First-principles data

Q: What does r²SCAN with HSE06 band edges give for O_i in Zn2BeO3 in Imm2?
A: The unpaired electron count at charge +1 is 1, the unpaired electron count at charge 0 is 0.00, the unpaired electron count at charge -1 is 1 and the unpaired electron count at charge -2 is 0.00.

Q: What does r²SCAN with HSE06 band edges give for Sc_Hf in Ag3HfF7 in Cm (remark: further charges may be stable; Its formation energy is below zero at every Fermi level, so either the crystal takes up this defect in bulk, or a competing phase that would limit it isn't listed)?
A: The unpaired electron count at charge 0 is 1 and the unpaired electron count at charge -1 is 0.00.

Q: What does r²SCAN with HSE06 band edges give for Mo_V in V2O5 in Cc (Wyckoff site 4a, x = 0.2, y = 0.27, z = 0.71) (remark: further charges may be stable)?
A: The unpaired electron count at charge +1 is 0.00 and the unpaired electron count at charge 0 is 1.

Task: estimate the r²SCAN with HSE06 band edges result for Ge_Zr in CaZrGeO5 in P-1 (Wyckoff site 1a, x = 0, y = 0, z = 0) (remark: further charges may be stable).
Answer: unpaired electron count at charge +1 1 and unpaired electron count at charge 0 0.00

Q: What does r²SCAN with HSE06 band edges give for N on Ge's site in orthorhombic MgGeN2 in Pna21?
A: The unpaired electron count at charge +1 is 0.00, the unpaired electron count at charge 0 is 1 and the unpaired electron count at charge -1 is 0.00.

Task: estimate the r²SCAN with HSE06 band edges result for V_Pb in laurionite-type Pb(OH)I.
Answer: unpaired electron count at charge +2 0.00, unpaired electron count at charge 0 0.00, unpaired electron count at charge -1 1 and unpaired electron count at charge -2 0.00

Task: estimate the r²SCAN with HSE06 band edges result for Cl_O in FrSc(SeO4)2 in P-3 (2d (1/3, 2/3, z) with z = 0.13).
Answer: unpaired electron count at charge +1 0.00, unpaired electron count at charge 0 1 and unpaired electron count at charge -1 0.00

Q: What does r²SCAN with HSE06 band edges give for Cu on Zn's site in stannite Cu2ZnGeSe4 in I-42m?
A: The unpaired electron count at charge 0 is 1 and the unpaired electron count at charge -1 is 0.00.

Task: estimate the r²SCAN with HSE06 band edges result for V_Sr in SrAl2S4 in Fddd (8b site (0.12, 0.12, 0.62)) (remark: further charges may be stable).
Answer: unpaired electron count at charge +2 0.00, unpaired electron count at charge 0 0.00, unpaired electron count at charge -1 1 and unpaired electron count at charge -2 0.00

Q: What does r²SCAN+rVV10 with HSE06 band edges give for Br_Se in As2Se3 in P-1 (2i Wyckoff site with reduced coordinates (0.32, 0.78, 0.89))?
A: The unpaired electron count at charge +1 is 0.00, the unpaired electron count at charge 0 is 1 and the unpaired electron count at charge -1 is 0.00.

Task: estimate the r²SCAN with HSE06 band edges result for Ba on K's site in KNaLaNbO5 in P4/nmm (remark: further charges may be stable).
Answer: unpaired electron count at charge +1 0.00 and unpaired electron count at charge 0 1

Task: estimate the r²SCAN with HSE06 band edges result for W_Sc in Sc6WO12 in R-3.
Answer: unpaired electron count at charge +3 0.00, unpaired electron count at charge +2 1, unpaired electron count at charge +1 2, unpaired electron count at charge 0 1, unpaired electron count at charge -1 0.00 and unpaired electron count at charge -2 1

Task: estimate the r²SCAN with HSE06 band edges result for Li_Mg in inverse spinel Mg2SnO4 in Imma (at (0, 0.25, 0.64) on a 4e lattice site) (remark: further charges may be stable).
Answer: unpaired electron count at charge 0 1 and unpaired electron count at charge -1 0.00

Q: What does r²SCAN with HSE06 band edges give for Mg on Ti's site in karrooite (MgTi2O5) in Cmcm?
A: The unpaired electron count at charge +1 is 1, the unpaired electron count at charge 0 is 0.00 and the unpaired electron count at charge -2 is 0.00.

Task: estimate the r²SCAN with HSE06 band edges result for Zr_Sc in SrCuScSe2S in Cmcm (remark: further charges may be stable).
Answer: unpaired electron count at charge +1 0.00 and unpaired electron count at charge 0 1

Task: estimate the r²SCAN with HSE06 band edges result for Si on Al's site in K2AlF5·H2O in Cmcm.
Answer: unpaired electron count at charge +1 0.00, unpaired electron count at charge 0 1 and unpaired electron count at charge -1 0.00